Calculated properties

crystal & space group & functional & remark & result \\
\hline
LaFeTeO₆ & P3̄1c & Boltzmann equation in r²SCAN & without scattering by spins & κ_L anisotropy (max/min) at 300 K from the r²SCAN phonon BTE 1.18; minimum principal component of κ_ph(300 K) from the BTE at the r²SCAN level 4.90 W/m·K; avg. lattice thermal conductivity (LTC) at 300 K with the r2SCAN meta-GGA 5.5 W/m·K \\
wurtzite MnS & - & Boltzmann equation in r²SCAN & without scattering by spins & κ_L anisotropy (max/min) at 300 K from the r²SCAN phonon BTE 1.05; minimum principal component of κ_ph(300 K) from the BTE at the r²SCAN level 16.51 W/m·K; avg. lattice thermal conductivity (LTC) at 300 K with the r2SCAN meta-GGA 16.8 W/m·K \\
V8O & P42/mnm & Boltzmann equation in r²SCAN & without scattering by electrons; metallic, and in good metals electrons carry most of the heat; the lattice part leaves out scattering by electrons, so may be too high & κ_L anisotropy (max/min) at 300 K from the r²SCAN phonon BTE 1.97; minimum over directions of the r2SCAN lattice thermal conductivity (LTC) at 300 K 29.22 W/m·K; BTE-calculated mean phonon thermal conductivity κ_ph at 300 K using the r²SCAN functional 38.68 W/m·K \\